First-principles data

monoclinic Ga2O3, Al-for-Ga substitution paired with a Ga monovacancy (Al_Ga–V_Ga)
functional: PBE0
remark: the host may rearrange around Al_Ga–v_Ga(-2); Al_Ga–v_Ga can rearrange into a lower defect; the host may rearrange around v_Ga(-2); v_Ga can rearrange into a lower defect
binding energy (positive if they attract) (Al_Ga(0) + v_Ga(-2) → Al_Ga–v_Ga(-2)): 0.06 eV

ferroelectric orthorhombic HfO2, Sc-for-Hf substitution paired with an Y-for-Hf substitution (Sc_Hf–Y_Hf)
functional: r2SCAN
remark: the host may rearrange around Sc_Hf–Y_Hf(+1); a lower state of Sc_Hf–Y_Hf(+1) may be missing; the host may rearrange around Sc_Hf(+1)
binding energy (positive if they attract) (Sc_Hf(+1) + Y_Hf(0) → Sc_Hf–Y_Hf(+1)): 0.23 eV

wurtzite AlN (space group P63mc), Zn on Al's site next to interstitial H
functional: HSE06
binding energy (positive if they attract) (Zn_Al(0) + H_i(+1) → Zn_Al–H_i(+1)): 0.48 eV
binding energy (positive if they attract) (Zn_Al(-1) + H_i(+1) → Zn_Al–H_i(0)): 1.29 eV
binding energy (positive if they attract) (Zn_Al(-1) + H_i(-1) → Zn_Al–H_i(-2)): -0.40 eV

HfZrO4 (space group Pc), Ta on Hf's site next to a vacancy of Hf, an ordered alloy
functional: HSE06
remark: v_Hf can rearrange into a lower defect
binding energy (positive if they attract) (Fermi level at mid-gap): 0.83 eV

ZnGaInO4 (space group P2/m, no. 10), Al-for-Ga substitution paired with antisite Zn on the Ga sublattice (Al_Ga–Zn_Ga), atomically ordered alloy
functional: r2SCAN
binding energy (positive if they attract) (Al_Ga(0) + Zn_Ga(0) → Al_Ga–Zn_Ga(0)): 0.04 eV
binding energy (positive if they attract) (Al_Ga(0) + Zn_Ga(-1) → Al_Ga–Zn_Ga(-1)): 0.04 eV

Si2N2O (space group Cmc2_1, no. 36), F-for-O substitution paired with a Si monovacancy (F_O–V_Si)
functional: PBE0
remark: F_O–v_Si(-3) may not be converged; the host may rearrange around v_Si(-2); v_Si can rearrange into a lower defect
binding energy (positive if they attract) (F_O(-1) + v_Si(-2) → F_O–v_Si(-3)): 5.05 eV

corundum (Al2O3), N-for-O substitution paired with Cu in an interstitial position (N_O–Cu_i)
functional: HSE06
remark: N_O–Cu_i(+5) may not be converged; N_O(+4) may not be converged
binding energy (positive if they attract) (Fermi level at the valence band's top): -2.64 eV

wurtzite ZnO, Na-for-Zn substitution paired with H in an interstitial position (Na_Zn–H_i)
functional: PBE0
remark: a level of Na_Zn may be missing
binding energy (positive if they attract) (Na_Zn(-1) + H_i(+1) → Na_Zn–H_i(0)): 0.99 eV

cubic diamond (C), substitutional N paired with substitutional N (N_C–N_C)
functional: HSE06
binding energy (positive if they attract) (Fermi level at the valence band's top): -1.68 eV
binding energy (positive if they attract) (Fermi level at mid-gap): 2.40 eV
binding energy (positive if they attract) (Fermi level at the conduction band's bottom): 2.54 eV
binding energy (positive if they attract) (between neutral defects): 3.97 eV

cubic Y2O3, Al-for-Y substitution paired with a Si-for-Y substitution (Al_Y–Si_Y)
functional: r2SCAN
remark: some electrons of Al_Y–Si_Y(-2) may be the host's own
binding energy (positive if they attract) (Al_Y(-1) + Si_Y(-1) → Al_Y–Si_Y(-2)): 0.33 eV

MgO (space group Fm-3m, no. 225), Li-for-Mg substitution paired with a Mg monovacancy (Li_Mg–V_Mg)
functional: r2SCAN
binding energy (positive if they attract) (Li_Mg(-1) + v_Mg(0) → Li_Mg–v_Mg(-1)): 0.02 eV
binding energy (positive if they attract) (Li_Mg(-1) + v_Mg(-1) → Li_Mg–v_Mg(-2)): -0.40 eV
binding energy (positive if they attract) (Li_Mg(-1) + v_Mg(-2) → Li_Mg–v_Mg(-3)): -0.94 eV

A-La2O3, Sr-for-La substitution paired with a La monovacancy (Sr_La–V_La)
functional: PBE0
remark: the host may rearrange around Sr_La–v_La(0); the host may rearrange around v_La(0)
binding energy (positive if they attract) (Sr_La(0) + v_La(0) → Sr_La–v_La(0)): 1.22 eV